{"compound": "LaIrSi3 (lanthanum iridium silicide)", "space_group": "I4mm", "system": "compare: mixture", "method": "LDA", "DFT-LDA bandgap Eg [eV]": 0.00, "expt.": "band gap 0 eV (a metal, no gap)"}
{"compound": "NaNbO3 (sodium niobium oxide)", "space_group": "Pm-3m", "system": "compare: structure", "method": "LDA", "DFT-LDA bandgap Eg [eV]": 1.66, "expt.": "optical gap 3.29 eV (cubic, powder, polymerised gel synthesis, UV-visible absorption)"}
{"compound": "LiBa2OsO6 (lithium barium osmium oxide)", "space_group": "Fm-3m", "system": "compare: elements", "method": "LDA", "DFT-LDA bandgap Eg [eV]": 0.00}
{"compound": "ordered PbHf0.5Ti0.5O3", "space_group": "R3m", "system": "compare: mixture", "method": "LDA", "DFT-LDA bandgap Eg [eV]": 2.36}